1. Y2O2(CO3) [Cmcm], at a temperature of 300 K: r²SCAN a-axis phonon thermal conductivity κph 3.9 W m⁻¹ K⁻¹, κ_lat (b axis) 3.4 W m⁻¹ K⁻¹, lattice part of the thermal conductivity along c 4.3 W m⁻¹ K⁻¹